Simulation summary

Y-Sc-Pt compound YSc2Pt9 (P4/mmm)
functional: r2SCAN
⟨ε2^inter⟩ (800–2500 nm): 20

scandium rhodium silicide Sc2Rh3Si5 (Ibam)
functional: r2SCAN
⟨ε2^inter⟩ (800–2500 nm): 30

La2RhSn2 (C2/m)
functional: r2SCAN
⟨ε2^inter⟩ (800–2500 nm): 28

yttrium scandium cobalt germanide YScCo2Ge2 (P-3m1)
functional: r2SCAN
⟨ε2^inter⟩ (800–2500 nm): 19

Ti-Ni-Zn compound TiNi2Zn (P4/mmm)
functional: r2SCAN
⟨ε2^inter⟩ (800–2500 nm): 26

V-Rh-Ir-Ga compound VRhIrGa (I-4m2)
functional: r2SCAN
⟨ε2^inter⟩ (800–2500 nm): 26

YCoC2 (Cmcm)
functional: r2SCAN
⟨ε2^inter⟩ (800–2500 nm): 25

tantalum aluminum carbide Ta4AlC2 (Cmcm)
functional: r2SCAN
⟨ε2^inter⟩ (800–2500 nm): 35

PtSe (R-3m)
functional: r2SCAN+rVV10
⟨ε2^inter⟩ (800–2500 nm): 22

Ca2Pt4CuP3 (P-4m2)
functional: r2SCAN
⟨ε2^inter⟩ (800–2500 nm): 20

titanium cobalt nitride Ti3CoN (Cmcm)
functional: r2SCAN
⟨ε2^inter⟩ (800–2500 nm): 38

Y-Au-In-Al compound Y2Au3InAl4 (P-4m2)
functional: r2SCAN
⟨ε2^inter⟩ (800–2500 nm): 27

ytterbium ruthenium phosphide YbRu2P2 (I4/mmm)
functional: r2SCAN
⟨ε2^inter⟩ (800–2500 nm): 29

Ti-Rh-Zn compound Ti2Rh3Zn2 (C2/m)
functional: r2SCAN
⟨ε2^inter⟩ (800–2500 nm): 29

Y2GeSb (Cmcm)
functional: r2SCAN+rVV10
⟨ε2^inter⟩ (800–2500 nm): 19

Ta-Ga-Al compound Ta2Ga3Al4 (C2/m)
functional: r2SCAN
⟨ε2^inter⟩ (800–2500 nm): 23

Ca2Mg5P3N2 (I4/mmm)
functional: r2SCAN
⟨ε2^inter⟩ (800–2500 nm): 6.9

calcium aluminum germanide Ca3Al2Ge4 (C2/m)
functional: r2SCAN
⟨ε2^inter⟩ (800–2500 nm): 9.1

lanthanum gallium selenide La2GaSe (Cmcm)
functional: r2SCAN+rVV10
⟨ε2^inter⟩ (800–2500 nm): 25

Ca-Ti-Ir-Ga compound CaTiIr2Ga (I-4m2)
functional: r2SCAN
⟨ε2^inter⟩ (800–2500 nm): 28

Ti-Ta compound Ti3Ta (Cmcm)
functional: r2SCAN
⟨ε2^inter⟩ (800–2500 nm): 33

CaAuAl (P4/nmm)
functional: r2SCAN
⟨ε2^inter⟩ (800–2500 nm): 14

CuNbSe2 (P21/m)
functional: r2SCAN
⟨ε2^inter⟩ (800–2500 nm): 8.1

Ti5Ga2P2 (Cmce)
functional: r2SCAN
⟨ε2^inter⟩ (800–2500 nm): 35